Calculated properties

MoMnCoZn (F-43m) / PBEsol+DMFT / electronic heat capacity coefficient 2.820 mJ/(mol K²)
CoNi3 (R-3m) / PBEsol+DMFT / electronic heat capacity coefficient 113.44 mJ/(mol K²)
HfRh3 (Pm-3m) / PBEsol+DMFT / electronic heat capacity coefficient 8.540 mJ/(mol K²) [observed: Sommerfeld coefficient = 10.16 mJ/(mol K²) (annealed 3 h at 1700 C, low-temperature specific heat)]
Ti2FeCo9 (P4/mmm) / PBEsol+DMFT / electronic heat capacity coefficient 76.27 mJ/(mol K²)
Ni6In2N (Fm-3m) / PBEsol+DMFT / electronic heat capacity coefficient 13.356 mJ/(mol K²)
RuRhCo (Pmm2) / PBEsol+DMFT / electronic heat capacity coefficient 18.177 mJ/(mol K²)
Ru2Ge3 (I4/mmm) / PBEsol+DMFT / electronic heat capacity coefficient 22.940 mJ/(mol K²) [observed: Ru2Ge3 (room-temperature modification, Pbcn): Sommerfeld coefficient = 0.145 mJ/(mol K²) (1.5 to 5 K, heat capacity)]
LaRu2Al2B (P4/mmm) / PBEsol+DMFT / electronic heat capacity coefficient 5.694 mJ/(mol K²)
TaTiCu3Ga (Amm2) / PBEsol+DMFT / electronic heat capacity coefficient 15.936 mJ/(mol K²)
Ni3W (Pm-3m) / PBEsol+DMFT / electronic heat capacity coefficient 29.304 mJ/(mol K²)
TiV4Mo (F-43m) / PBEsol+DMFT / electronic heat capacity coefficient 40.794 mJ/(mol K²)
MoAu4 (R-3m) / PBEsol+DMFT / electronic heat capacity coefficient 7.585 mJ/(mol K²)